formula & space group & system & theory & surface formation energy [J/m2] \\
\hline
HfZrAu4 intermetallic & P4/mmm, tetragonal & (2 1 1)-oriented surface & r2SCAN meta-GGA & 1.56 \\